First-principles data

compound	symmetry	case	functional	remark	result	experimental value
cubic RbCdF3	Pm-3m	-	r2SCAN	-	E_hull 0.0 meV/atom; atomization energy per atom 3.60 eV atom⁻¹; theoretical density 4.92 g/cm3	density 4.971 g/cm³ (perovskite (cubic), 298 K, X-ray)
tetragonal FePdAs	P4/nmm	in the FePdP lattice	HSE06	-	density of states within about 0.2 eV of the Fermi energy 0.317 states/eV per atom; spin polarization near E_F 26.21 %; max. atomic spin moment m_s 2.198 μ_B	-
KTbP4O12	P21	-	r2SCAN	-	average K Bader charge 0.89 e; average Tb Bader charge 2.39 e; average P Bader charge 3.88 e; average O Bader charge -1.57 e	-
filled skutterudite CePt4Ge12	-	-	r2SCAN	-	Ge 4s orbital occupancy per atom 1.5; occupied Ge 4s band center relative to the Fermi level -8.24 eV; Ge 4p orbital occupancy per atom 2.6; occupied Ge 4p band center relative to the Fermi level -3.24 eV	-
rhombohedral Lu4HfGe3O14	R-3m	-	HSE06	-	computed E_g 5.20 eV	-
NiAs-type SnCu	P63/mmc	-	rev-vdW-DF2	without LO-TO splitting	highest Γ-point phonon frequency 223 cm-1	-
baddeleyite (ZrO2)	-	substitutional Ge on the Zr site neighboring substitutional La on the Zr site	HSE06	the host may rearrange around La_Zr(+2)	pair binding energy for Fermi level at the host's own trapped hole's level (positive means attraction) 0.51 eV	-
In0.8125Al0.0625Ga0.125As/In0.375Ga0.625As on InP(001)	-	-	HSE06+SOC	-	conduction band step from In0.8125Al0.0625Ga0.125As to In0.375Ga0.625As 0.0779 eV; valence band step from In0.375Ga0.625As to In0.8125Al0.0625Ga0.125As 0.00195 eV; computed bandgap of In0.8125Al0.0625Ga0.125As 0.522 eV; computed bandgap of In0.375Ga0.625As 0.602 eV	-
monoclinic RaAs3	C2/m	-	r2SCAN+rVV10	-	shortest As–As distance 2.45 angstrom; closest Ra–As contact distance 3.35 angstrom	-
orthorhombic Sc2Pt3Si2	Pbam	neutral Pt monovacancy, 2a site (0, 0, 0), Pt-rich conditions	r2SCAN	-	unrelaxed defect formation energy 3.27 eV; ΔM_tot 0.0 μ_B	-
tetragonal YPt2Li	I4/mmm	-	PBEsol	without LO-TO splitting	highest Γ-point phonon frequency 389 cm-1	-
cubic Rb2PbPdF6	Fm-3m	-	r2SCAN	-	AFM ordering temperature (T_N) 61 K; mean-field transition temperature T_MF 84 K; paramagnetic Curie–Weiss temperature -142 K; bandwidth of the spin-wave dispersion 29 meV	-
In5Te6	C2/m	-	Ziman's formula (on r2SCAN's electron-phonon coupling, with PBEsol's spin-orbit correction)	-	phonon-limited TCR at 300 K (r2SCAN, including any SOC correction) 0.342 % per K	-
CsGd2CuSe3S	Cmcm	-	r2SCAN+rVV10	-	atomic volume 26.6 Å³/atom	-
tetragonal CeNF	P4/nmm	-	r2SCAN	-	atomic volume 14.6 Å³/atom	-
Zr4CoGa	P4/mcc	-	HSE06	-	density of states within about 0.4 eV of the Fermi energy 0.971 states/eV per atom	-
monoclinic Fr2Na3I5	C2/m	-	r2SCAN+D3(BJ)	-	computed width of the largest electronic gap close to E_F 3.974 eV; computed highest occupied to lowest unoccupied eigenvalue gap 3.974 eV	-
hexagonal NaHg2O2Cl	P6222	-	r2SCAN	-	atomic volume 19.8 Å³/atom	-
γ'-MoC	-	-	LAK	-	ΔH_f 0.18 eV atom⁻¹	MoC (phase not stated): formation enthalpy -28.5 kJ/mol (298.15 K)
Mn2O3	R-3	-	r2SCAN+U	-	net magnetic moment μ 1.47 μB per atom	-
tetragonal BaZnBiF	P4/nmm	-	r2SCAN+rVV10	has imaginary modes; may be too low, without LO-TO splitting	maximum phonon wavenumber 264 cm-1	-
rhombohedral RuCo3Cu	R3m	(11-20) facet, d_slab = 6.3 Å	PBEsol	-	surface energy γ 2.61 J m-2	-
trigonal PbHgNpCl6	P-31c	237Np Mössbauer resonance	r2SCAN+rVV10	-	Np isomer shift δ (vs. NpAl2) -3 mm/s	-
Cd3BeS4	P-43m	S on Cd's site	HSE06	further charges may be stable	charge-state transition level (2-/0) referenced to the VBM 1.97 eV; charge-state transition level (2-/0) under the CBM 0.78 eV	-
cubic ZnTe	-	-	HSE06+D3	-	ΔH_f -0.53 eV atom⁻¹	formation enthalpy -28.5 kcal/mol (298 K)
orthorhombic PbInBr2Cl	Cmcm	-	r2SCAN+rVV10	-	abs(C_Q) for Cl 8.76 MHz; position of the highest-frequency peak in the chlorine NQR spectrum 4.66 MHz	-
cubic FrAu	Pm-3m	-	r2SCAN	-	atomic volume 41.0 Å³/atom	-
orthorhombic MgBe2Te3	Cmc21	-	r2SCAN	-	bulk modulus K 51 GPa	-
BaAgScS3	P21/m	-	HSE06+SOC	-	undoped Seebeck coefficient α at 900 K (scattering rate ∝ DOS) -662 uV/K	-
cubic CaGeBr6	Fm-3m	in the SrGeBr6 lattice	evGW0@r2SCAN	-	computed direct gap E_g,dir 2.320 eV	-
rhombohedral Cs2Rb2BeSb2	R-3m	-	r2SCAN+rVV10	-	Cs 5p orbital occupancy per atom 6.0; DOS-weighted average of E − E_VBM over occupied Cs 5p states -9.39 eV; Rb 4p orbital occupancy per atom 6.0; DOS-weighted average of E − E_VBM over occupied Rb 4p states -11.86 eV; Sb 5s orbital occupancy per atom 1.6; DOS-weighted average of E − E_VBM over occupied Sb 5s states -7.70 eV	-
LaAcTh2Sb4	P2/m	-	r2SCAN+rVV10	-	Fermi-level DOS projected onto Sb 5s orbitals (per eV per Sb atom) 0.004; Fermi-level DOS projected onto Sb 5p orbitals (per eV per Sb atom) 0.088	-